First-principles data

monoclinic Sr2AlGeP (P21/m, no. 11) by r²SCAN+rVV10 → lattice vibrational free energy at 50 K 31 meV/atom, lattice vibrational free energy at 100 K 27 meV/atom, lattice vibrational free energy at 200 K 6 meV/atom, lattice vibrational free energy at 298 K -26 meV/atom, lattice vibrational free energy at 600 K -165 meV/atom, lattice vibrational free energy at 1000 K -408 meV/atom